Simulation summary

[r2SCAN+rVV10] C8H8Cl2CuNO2 (space group P-1): electron effective mass at 14° from [01−1] = 2.9 m_0, electron mass 10° off the a-axis = 6.0 m_0
[r2SCAN+rVV10] Li2BeSiTe4 (space group I-4): in-plane (ab) electron effective mass = 0.72 m_0, c-axis electron effective mass = 0.48 m_0
[r2SCAN+U+rVV10] Tl3MnBr5 (space group I4/mcm): in-plane (ab) electron effective mass = 0.93 m_0, c-axis electron effective mass = 4.4 m_0
[r2SCAN+rVV10] PaI2Br2 (space group Pbam): c-axis electron effective mass = 4.3 m_0
[r2SCAN+U+rVV10] KCaMnCl6 (space group C2/c): m_e*[010] = 12 m_0, electron effective mass at 21° from [101] = 16 m_0
[r2SCAN meta-GGA] Ba2SnOF6 (space group Cc): effective mass m_n* for electrons 2° away from the c axis = 0.56 m_0, m_n* at 2° to the bc-plane normal = 0.81 m_0, m_e*[010] = 0.82 m_0
[r2SCAN+rVV10] C10H8BCl2N2 (space group P-1): electron effective mass at 4° from [1−10] = 1.4 m_0, electron effective mass at 17° from [11−1] = 8.2 m_0, electron effective mass at 11° from [111] = 17 m_0
[r2SCAN+rVV10] ordered CsNa0.5Li0.5Se (space group Ibam): effective electron mass in the a direction = 0.50 m_0, c-axis electron effective mass = 0.50 m_0, m_e*[010] = 3.9 m_0
[r2SCAN meta-GGA] ErCmS3 (space group Cmcm): effective electron mass in the a direction = 0.41 m_0, m_e*[010] = 0.73 m_0, c-axis electron effective mass = 0.76 m_0
[r2SCAN meta-GGA] Li7US6 (space group R3): in-plane (ab) electron effective mass = 15 m_0
[r2SCAN+U] RbCe2Cl6 (space group C2/c): c-axis electron effective mass = 12 m_0
[r2SCAN meta-GGA] RbZn2(SeO3)2(OH) (space group P-1): electron effective mass at 17° from [111] = 1.8 m_0, electron effective mass at 15° from [11−1] = 2.5 m_0, electron effective mass at 13° from [1−10] = 5.9 m_0
[r2SCAN+U] Fe2P5O15 (space group Pc): effective electron mass in the a direction = 4.5 m_0
[r2SCAN+rVV10] C10H11ClO2 (space group P-1): electron effective mass at 15° from [101] = 1.8 m_0, electron effective mass at 6° from [10−1] = 2.4 m_0, electron effective mass at 2° from the normal to the ac plane = 24 m_0
[r2SCAN+rVV10] PbEuI4 (space group C2/m): m_e*[010] = 0.24 m_0, effective electron mass at 4° to the ab-plane normal = 0.71 m_0, electron mass 4° off the a-axis = 1.8 m_0
[r2SCAN meta-GGA] Ag3Mg(AsO4)2 (space group P1): electron effective mass at 14° from [1−10] = 2.3 m_0, electron effective mass at 23° from [110] = 4.3 m_0, effective mass m_n* for electrons 17° away from the c axis = 12 m_0